L12 TiPd3 (Pm-3m) by WC -> density of states within about 0.2 eV of the Fermi level 0.595 states/eV per atom, mean Fermi velocity 2.041 10⁵ m/s
amorphous Ge37Ti36Si27 oxide by r²SCAN+rVV10 (remark: a learned potential made the glass) -> density 3.383 g/cm³, Young's modulus 66.325 GPa, mean coordination of the cations 4.345, mean bond length 1.760 Å, formation energy -2.590 eV/atom
GaAl2AsSb2 (Cm), (010) surface, thickness t = 6.4 Å by HSE06 -> theoretical band gap 0.6 eV
RbUTeSe (R3m) by r²SCAN+rVV10 -> formation energy -1.4 eV per atom
YTiO3 (P1), double counting: following, bands: r2scan, kelvin: 600, wavelength: 633 by r²SCAN+DMFT at 600 K with no U on the anions, paramagnetic, at long wavelengths -> long-wave refractive index by DMFT 2.79
TaNb2In (P2/m), 1 + 1 superlattice by r²SCAN -> volume 19 Å³ per atom
Ba4Nb2O9 (P63/m), (0001) surface, ending in half a plane of Ba over 3 O, from the bulk band edges by HSE06 -> surface electron affinity -1.0 eV
BaPbF4 (P4/mmm) by SevenNet-l3i5 (machine-learned potential) -> lowest optical phonon at the zone centre (negative if imaginary) 19.49 cm⁻¹
RbPbCrCl6 (P312) by r²SCAN+U+rVV10 -> largest spin moment within a sphere 2.74 μB
K4(H3PO4)(HSO4)2(SO4) (P1) by r²SCAN -> electron effective mass 0.56 electron masses
CoPtO2 (R-3m) by r²SCAN -> volume 10 Å³ per atom
Ag7BiSe6 (R3) by r²SCAN -> volume 24 Å³ per atom
Y2Co7 (R-3m) by r²SCAN -> density 7.57 g/cm³, energy above competing phases 35 meV/atom, cohesive energy 4.68 eV/atom
LaHg3 (P63/mmc) by r²SCAN -> mean interband ε2 from 800 to 2500 nm 41
Ni2Ru (Immm) by OFR2 -> formation energy 0.1 eV per atom
Cu5Cr2O10 (P-1) by r²SCAN -> magnetic moment 0.2 μB per atom
Ag2SnSe2S (Cmc21), F_S by r²SCAN+rVV10 with HSE06 band edges -> zero phonon line (hole capture at charge 0) 0.50 eV, relaxation energy (hole capture at charge 0) 0.24 eV, mean phonon energy (hole capture at charge 0) 11 meV, lower bound on the Huang Rhys factor (hole capture at charge 0) 22.2, classical barrier to nonradiative capture (hole capture at charge 0) 0.07 eV
UO2Br2 (Pnma) by r²SCAN -> electrons per atom (filled shells, U 6d) 1.8, band centre from the valence band top (filled shells, U 6d) -3.44 eV, electrons per atom (filled shells, U 5f) 2.7, band centre from the valence band top (filled shells, U 5f) -2.40 eV, electrons per atom (filled shells, O 2p) 4.1, band centre from the valence band top (filled shells, O 2p) -3.52 eV
CrSO4 (C2/c) by HSE06 -> onset of strong absorption (10 per μm) 5.334 eV, reflectance at 589 nm 5.923 %, refractive index at 589 nm 1.643, extinction coefficient at 589 nm 0.000, refractive index at 193 nm 1.731, extinction coefficient at 193 nm 0.000
CdZnI3Br (P1) by HSE06+D3(BJ) -> volume 36 Å³ per atom
Ag2Te3O8 (P21/c), Va_Ag by r²SCAN, against HSE06's band edges -> defect's acceptor level, above the valence-band top 0.70 eV, defect's deepest level, from the nearer band edge 0.70 eV
Ba4OCl6 (P63mc), conduction electrons by HSE06+SOC -> highest power factor over relaxation time (with a coefficient of at least 100 microvolt per K, 300 K) 2.7 ×10¹⁰ W/(m K² s), highest power factor over relaxation time (with a coefficient of at least 100 microvolt per K, 600 K) 13 ×10¹⁰ W/(m K² s)
Ba2WCuO6 (I4/mmm), +2% biaxial (001) strain at constant perpendicular cell length by r²SCAN -> largest spin moment on one atom 0.690 μB, energy relative to the unstrained cell 10.97 meV/atom, mean in-plane stress, positive in tension 6.528 GPa
LaCu2GaSn (P4/nmm) by r²SCAN -> electrons per atom (filled shells, Ga 4s) 1.2, band centre from the Fermi level (filled shells, Ga 4s) -6.29 eV, electrons per atom (filled shells, Ga 4p) 2.3, band centre from the Fermi level (filled shells, Ga 4p) -2.62 eV, electrons per atom (filled shells, Sn 5s) 1.4, band centre from the Fermi level (filled shells, Sn 5s) -7.64 eV
SrIrIn6 (Pmma), (001) surface, In-terminated, with 2 In beneath by r²SCAN -> work function 4.2 eV
TlPu2F7 (Cmmm) by HSE06 -> theoretical band gap 3.2 eV
CaCu2Bi2O4Se2 (I4/mmm), neutral Bi vacancy, 33-atom cell, from the pure elements by SOGGA11 (remark: doubtful: it includes the strain energy of another functional's geometry) -> formation energy 5.9 eV
V7Ni6 (R-3m) by r²SCAN+SOC -> orbital moments (spins along a, Ni) 0.008 μB
Cr3Si-type Zr3Hg by r²SCAN -> electron phonon coupling lambda 0.33, three lowest branches share of lambda 14 %, superconducting temperature 0.00 K, superconducting temperature anisotropic 0.00 K, Sommerfeld coefficient with phonon enhancement 9.0 mJ/(K² mol of formula units), states of both spins at Fermi level 0.72 per eV per atom
ZnSnPSb (I212121), Pb substituting for Sn, 1 in 8 by r²SCAN+rVV10 -> substitution energy 0.6 eV
ScPd8 (I4/mmm) by r²SCAN -> states at the Fermi level per eV per atom of its element (Sc 3d) 0.15, states at the Fermi level per eV per atom of its element (Pd 4d) 1.13
Nb0.722Cr0.278Si2 (P6222), randomly mixed alloy by r²SCAN -> mixing energy 52.4 meV/atom, interaction parameter 0.784 eV per shared site, net spin moment 0.04 μB/atom, density 5.50 g/cm³, volume above Vegard's law 1.2 %